Computed values

Na3ScSb2Se6 in C2/m by r2SCAN+rVV10 -> m_h* (2° from a) 0.20 m0, hole effective mass along b 0.60 m0, m_h at 2° to the (001) plane normal 1.5 m0
CsTlSO4 in Cmcm by r2SCAN meta-GGA -> EFG V_zz (Cs) 4.39 ×10²¹ V/m², cesium electric field gradient (EFG) asymmetry parameter 0.50, modulus of the cesium nuclear quadrupole coupling e²Qq/h 0.364 MHz, highest NQR transition frequency for Cs 0.076 MHz, EFG V_zz (Tl) -2.82 ×10²¹ V/m², thallium electric field gradient (EFG) asymmetry parameter 0.06
orthorhombic Y6Ga2Al in Pnma by r2SCAN meta-GGA -> average volume per atom 26.4 Å^3/atom
rhombohedral Ag2UBr6 in R-3 by HSE06 hybrid DFT -> computed minimum vertical gap between the valence and conduction bands 2.82 eV
trigonal Ca3Ga3Si2SbO14 in P321, +1.5% biaxial strain in the (0001) plane by HSE06 hybrid DFT -> lattice parameter a 8.252 Å, unit-cell edge length c 4.944 Å, density 4.165 g/cc, average nearest-neighbour interatomic distance 1.824 Å, smallest first-neighbour distance of gallium 1.834 Å, longest Ga bond length in the first coordination shell 1.864 Å
trigonal RbKAg2Te2 in P-3m1, lead substitutional on silver, 1 in 8 by revPBE0 -> computed widest band gap in the vicinity of the Fermi level 1.239 eV, computed occupied-unoccupied gap 1.239 eV, total spin moment m_s of the cell 1 Bohr magnetons, max. atomic spin moment m_s 0.287 Bohr magnetons
monoclinic palladium(II) selenite in C2/m, copper interstitial defect by HSE06 hybrid DFT (remark: further charges may be stable) -> (0/+1) thermodynamic transition level above the valence band edge 1.82 eV, (0/+1) thermodynamic transition level below the conduction band edge 0.37 eV
ErH2 on a diamond(001) substrate by r2SCAN meta-GGA -> interfacial energy 2.60 J m⁻²
orthorhombic CsNaSnO3 in Cmcm, O 1s core level by HSE06 hybrid DFT -> core-electron binding energy (CEBE) measured from the VB top 526.71 eV
monoclinic GaSi3C3N in Pm, at 600 K by r2SCAN meta-GGA -> 50% quantile of the κ_L-weighted phonon frequency distribution for a 100 nm grain size 242 cm-1, 90% quantile of the κ_L-weighted phonon frequency distribution for a 100 nm grain size 427 cm-1
Sr2CoWO6 in P-1, (001) surface, ending in half a plane of Co over O by r2SCAN+U -> depth of empty surface states below the conduction band minimum 0.42 eV, isotropic part of the surface stress tensor (positive for tension) -1.4 N/m
wurtzite-stannite Cu2MgSiSe4, temperature: 300 by Boltzmann equation in the hybrid HSE06 -> average lattice thermal conductivity at 300 K from the Boltzmann transport equation (HSE06) 3.27 W m-1 K-1, smallest principal value of the HSE06 BTE lattice thermal conductivity tensor at 300 K 2.80 W m-1 K-1, ratio of largest to smallest principal lattice thermal conductivity at 300 K from the phonon Boltzmann equation at the HSE06 level 1.28, mean frequency-normalised phonon linewidth at 300 K from HSE06 Boltzmann transport 2.60 %, coherence (tunnelling) conductivity normalised to total κ_L at 300 K (HSE06 + BTE) 4.12 %
amorphous Ge40S40Ga15Si5 by a learned potential -> density 3.778 g/cc, number density of atoms 42.34 atoms/nm³, mean coordination number ⟨r⟩ 3.317
Pnnm FeP2(010) on I-42d CuGaSe2(103) by r2SCAN+rVV10 with HSE06 band edges -> valence band step from CuGaSe2 to FeP2 -0.535 eV, conduction band step from CuGaSe2 to FeP2 -0.284 eV
rhombohedral zirconium monoarsenide in R3m by r2SCAN meta-GGA -> ΔE_f -1.29 eV atom⁻¹
calcite-type indium(III) borate, magnesium substitutional on indium, in the growth that favours it most by r2SCAN with HSE06 band edges (remark: further charges may be stable) -> defect formation energy of the 0 charge state for E_F at the valence band edge 1.58 eV, defect formation energy of the -1 charge state for E_F at the valence band edge 2.81 eV
monoclinic TlUBr4 in C2/c by r2SCAN+U -> energy above hull (E_hull) 80 meV atom⁻¹, density 6.08 g/cc
Ir3S8 in R-3, (10-11) surface, ending in S over S and 2 Ir by r2SCAN meta-GGA -> work function φ 4.88 eV
A15 V3Au, (1 1 0)-oriented surface by r2SCAN meta-GGA -> surface formation energy 2.43 J m⁻²
Cs4U(SCN)8 in P4/n by r2SCAN+rVV10 -> energy above hull (E_hull) 139 meV atom⁻¹, energy of cohesion 5.04 eV atom⁻¹, density 2.68 g/cc, ΔH_f (incl. SOC) -0.426 eV atom⁻¹
tetragonal MnNiGa2 in P4/mmm by r2SCAN + spin-orbit coupling -> orbital moment of Ni for c-axis magnetisation 0.007 Bohr magnetons, orbital moment per Ni atom (M ∥ a) 0.007 Bohr magnetons
tetragonal Mg4Hf in I4/mmm by r2SCAN meta-GGA -> average Bader charge of Mg 0.46 e, average Bader charge of Hf -1.84 e
tetragonal Sr2Mg4SnGe3 in P-4m2 by r2SCAN meta-GGA -> density 4.14 g/cc
TaRh2Ga in P4/mmm, on the lattice of VRh2Ga by DFT (PBEsol) -> ρλ figure of merit for basal-plane transport 8.121 10⁻¹⁶ Ω m², ρ_0λ along c 9.256 10⁻¹⁶ Ω m²
KAgBiCl6 in C2 by DFT (PBEsol) -> ΔE_f -1.03 eV atom⁻¹
tetragonal Ta2RhPt in P4/mmm by r2SCAN meta-GGA -> volume-normalised absorption cross-section of a small spherical particle in water over 400–700 nm 12 μm²/μm³, volume-normalised absorption cross-section of a small spherical particle in water over 700–1350 nm 5.7 μm²/μm³
thortveitite-type indium pyrosilicate, -4.5% biaxial strain in the (010) plane, other dimensions held by r2SCAN meta-GGA -> average electron effective mass 0.40 m0
tetragonal MgAl2SiN4 in I-42m by r2SCAN meta-GGA (remark: without LO-TO splitting) -> maximum zone-center phonon frequency (no LO-TO splitting) 812 cm-1
orthorhombic Cd3SeS2 in Fdd2, missing sulfur atom, site 8a at 0 0 0.13, in the growth that favours it most by r2SCAN+rVV10 with HSE06 band edges (remark: further charges may be stable) -> defect formation enthalpy with the Fermi energy at midgap 1.22 eV
monoclinic HfNbNiSi2 in C2/m by r2SCAN meta-GGA -> 11 component of the elastic stiffness tensor in Voigt notation 308 GPa, 12 component of the elastic stiffness tensor in Voigt notation 150 GPa, 13 component of the elastic stiffness tensor in Voigt notation 110 GPa, 22 component of the elastic stiffness tensor in Voigt notation 298 GPa, 23 component of the elastic stiffness tensor in Voigt notation 130 GPa, 33 component of the elastic stiffness tensor in Voigt notation 346 GPa
trigonal YCrSbO6 in P-31c by r2SCAN+U -> Curie point 18 K, mean-field estimate of the ordering temperature 23 K, Weiss temperature θ_W 23 K, total magnon bandwidth W_mag 8.1 meV, stiffness constant D in the magnon dispersion E = Dq² 27 meV Å², exchange stiffness coefficient 0.20 pJ/m
triclinic C16H18Br2N2NiO2S4 in P-1 by r2SCAN+rVV10 -> modulus of the nickel nuclear quadrupole coupling e²Qq/h 2.27 MHz, highest NQR transition frequency for Ni 1.18 MHz, EFG V_zz (O) 15.4 ×10²¹ V/m², oxygen electric field gradient (EFG) asymmetry parameter 0.37, modulus of the oxygen nuclear quadrupole coupling e²Qq/h 9.54 MHz, highest NQR transition frequency for O 2.79 MHz